Calculated properties

According to r²SCAN+rVV10, orthorhombic Sc4GeBr6 (Pbam, orthorhombic) has an electrons per atom (filled shells, Sc 3d) of 1.7, a band centre from the Fermi level (filled shells, Sc 3d) of -3.01 eV, an electrons per atom (filled shells, Ge 4s) of 1.4, a band centre from the Fermi level (filled shells, Ge 4s) of -9.10 eV, an electrons per atom (filled shells, Ge 4p) of 3.4 and a band centre from the Fermi level (filled shells, Ge 4p) of -2.45 eV.

At the r²SCAN+rVV10 level, β-MoTe2(001) on hexagonal Nb2AlC(0001), lattice match 2 shows a work of separation of 2.12 J/m², a shortest distance across of 2.74 Å and a contact potential of -0.0238 eV.

At the r²SCAN level, rhombohedral GaAl3O6 (gallium aluminum oxide) (R-3, rhombohedral) shows an electron mass (in the ab plane) of 0.39 m_e and an electron mass (along c) of 0.41 m_e.

According to r²SCAN, orthorhombic intermetallic La7Ru2Ag2 (Imm2, orthorhombic) has a mean Bader charge (La) of 0.92 e, a mean Bader charge (Ru) of -1.95 e and a mean Bader charge (Ag) of -1.27 e.

At the r²SCAN level, tetragonal intermetallic CaSc2Ga9 (P4/mmm, tetragonal) shows a permittivity at 633 nm (ε1) of -19 and a permittivity at 633 nm (ε2) of 35.

According to r²SCAN+U+rVV10, monoclinic NiTeO4 (P21/c, monoclinic) has an energy of formation of -1.2 eV per atom.

At the r²SCAN+rVV10 level, monoclinic Rb3K4AgBr8 (rubidium potassium silver bromide) (C2/m, monoclinic) shows a volume of 35 Å³ per atom.

At the r²SCAN + spin-orbit coupling level, positive charge carriers (holes) in zinc-blende ZnSe (F-43m, cubic) shows a Seebeck coefficient at 600 K (doping 1e+18 per cm³) of 603 μV/K, a Seebeck coefficient at 600 K (doping 1e+19 per cm³) of 406 μV/K, a Seebeck coefficient at 600 K (doping 1e+20 per cm³) of 220 μV/K and a Seebeck coefficient at 600 K (doping 1e+21 per cm³) of 92 μV/K.